Crystal & Space group & Method & Result \\
\hline
SrLa$_{2}$Pd$_{9}$ & R-3m, rhombohedral & r2SCAN meta-GGA & modulus of elasticity in shear 32.4 GPa; Young's modulus 88.9 GPa; Poisson's ratio ν 0.37; ρ$_{calc}$ 9.50 g cm⁻³; bulk modulus of elasticity 117 GPa; elastic anisotropy (universal index) 1.3 \\
Ba$_{2}$W$_{3}$O$_{10}$ & C2/m, monoclinic & r2SCAN+U & mean Ba Bader volume 22.7 Å^3; mean W Bader volume 9.4 Å^3; mean O Bader volume 13.1 Å^3 \\
RbPtGe$_{2}$ & Cmcm, orthorhombic & r2SCAN meta-GGA & principal component of the electric field gradient at the rubidium site -4.98 ×10²¹ V/m²; rubidium electric field gradient (EFG) asymmetry parameter 0.64; absolute value of the nuclear quadrupole coupling constant of rubidium 16.1 MHz; highest nuclear quadrupole resonance frequency of rubidium 8.58 MHz; principal component of the electric field gradient at the germanium site -2.48 ×10²¹ V/m² \\
Ca5Ni9P7 & P-6 & r2SCAN meta-GGA & ρλ product along the least favorable axis 57.5 ×10⁻¹⁶ Ω m² \\